Simulation summary

Within r2SCAN+rVV10, a random alloy of Ge0.875Pd0.125S (space group Pnma) (remark: The cell didn't keep the structure that is given, since its atoms moved up to 1.1 Å from their sites, so its values are those of a distorted form) is found to have an avg. interatomic distance for bonded Ge–S pairs of 2.43 Å and an avg. interatomic distance for bonded Pd–S pairs of 2.45 Å.